Computed values

Crystal, Space group, Functional, Result
ordered Sn0.5Ge0.5S2, "P-42c, tetragonal", MACE-MPA-0 (machine-learned potential), unit cell volume (12 atoms) 319.1 Å³
Ag3LiLa2, "R-3m, rhombohedral", vdW-DF-C09, "unit-cell volume (hexagonal axes, 18 atoms) 397.5 Å³"